Simulation summary

Zn4SSe2Te (Pm, No. 6) | PET-OMat-S (machine-learned potential) | unit cell volume: 193.4 Å³ | number of formula units Z: 1 | volume per atom: 24.17 Å³
Ti2Co4GaAl (I-4m2, No. 119) | DFT (PBEsol) | unit cell volume: 383.8 Å³ | number of atoms in the cell: 32
Al2SnTe (I-42d, No. 122) | r2SCAN+rVV10 | unit cell volume: 480.2 Å³ | number of atoms in the cell: 16
TiTa2Nb2Ru5 (P4/mmm, No. 123) | DFT (PBE) | unit cell volume (Z = 1): 157.3 Å³
Ti2TaFe (I4/mmm, No. 139) | r2SCAN meta-GGA | unit cell volume (Z = 4): 248.1 Å³ | volume per atom: 15.51 Å³
dimorphite (As4S3) | vdW-DF3-opt2 | unit cell volume: 721.8 Å³ | number of atoms in the cell: 28
Ru2N (Pnnm, No. 58) | OFR2 | unit cell volume: 68.11 Å³ | number of atoms in the cell: 6
CaZn2As2 (P-3m1) | DFT (PBE) | unit cell volume (Z = 1): 106.8 Å³
Y8CoAgAu (Cm) | r2SCAN meta-GGA | unit cell volume (22 atoms): 585.5 Å³
YSc5N6 (C2/m, No. 12) | r2SCAN meta-GGA | unit cell volume: 286.6 Å³ | number of atoms in the cell: 24
Al12CoNi2 (C2/m, No. 12) | DFT (PBEsol) | unit cell volume: 452.5 Å³ | number of atoms in the cell: 30
CsKPb2As2 (P3m1, No. 156) | r2SCAN+rVV10 | unit cell volume (6 atoms): 208.5 Å³
RbAgH2 (I-42d, No. 122) | r2SCAN meta-GGA | unit cell volume: 279.5 Å³ | number of atoms in the cell: 16
Mg2Hg3S4Se (R3m, No. 160) | DFT (PBEsol) | unit cell volume (hexagonal axes): 746.0 Å³ | number of formula units Z: 3
karrooite (MgTi2O5) (Cmcm) | PET-OMat-S (machine-learned potential) | unit cell volume (Z = 4): 374.0 Å³
TlCoF6 (P-1, No. 2) | r2SCAN+U | unit cell volume (8 atoms): 108.1 Å³